DFT results

r2SCAN+U gives CrVAsO₆ (P4₂nm, #102) (absolute temperature 600 K) a 3rd-order/2nd-order force ratio in percent for thermal displacements with classical statistics of 17, a percentage contribution of four-phonon processes to the scattering of heat-carrying phonons of 6 and a coherence contribution to lattice thermal conductivity in percent of 8.
r2SCAN predicts that BiPt₃O₈ (P6₃mc, #186) (absolute temperature 600 K) has a 3rd-order/2nd-order force ratio in percent for thermal displacements with classical statistics of 17, a percentage contribution of four-phonon processes to the scattering of heat-carrying phonons of 6 and a coherence contribution to lattice thermal conductivity in percent of 7.
r2SCAN+rVV10 gives PdSO₃ (P2₁/m, #11) (absolute temperature 300 K) a 3rd-order/2nd-order force ratio in percent for thermal displacements with classical statistics of 14.
r2SCAN predicts that Mg₂GeS₄ (I4̄2m, #121) (absolute temperature 300 K) has a 3rd-order/2nd-order force ratio in percent for thermal displacements with classical statistics of 18, a percentage contribution of four-phonon processes to the scattering of heat-carrying phonons of 10 and a coherence contribution to lattice thermal conductivity in percent of 2.
r2SCAN gives rocksalt ZnO (absolute temperature 300 K) a 3rd-order/2nd-order force ratio in percent for thermal displacements with classical statistics of 18, a percentage contribution of four-phonon processes to the scattering of heat-carrying phonons of 19 and a coherence contribution to lattice thermal conductivity in percent of 4.
r2SCAN+U predicts that Ba4FeRuO8 (Cmmm) (at 600 K) has a 3rd-order/2nd-order force ratio in percent for thermal displacements with classical statistics of 23, a percentage contribution of four-phonon processes to the scattering of heat-carrying phonons of 10 and a coherence contribution to lattice thermal conductivity in percent of 16.
r2SCAN gives Na₃Ca₂BiO₆ (Fddd, #70) (absolute temperature 300 K) a 3rd-order/2nd-order force ratio in percent for thermal displacements with classical statistics of 18, a percentage contribution of four-phonon processes to the scattering of heat-carrying phonons of 11 and a coherence contribution to lattice thermal conductivity in percent of 10.
r2SCAN+U gives NiGaAlO4 (Imma) (at 600 K) a 3rd-order/2nd-order force ratio in percent for thermal displacements with classical statistics of 20, a percentage contribution of four-phonon processes to the scattering of heat-carrying phonons of 5 and a coherence contribution to lattice thermal conductivity in percent of 4.